B2NP (Pmm2)
functional: GFN1-xTB (tight binding)
volume of the unit cell (Z = 2): 99.03 Å³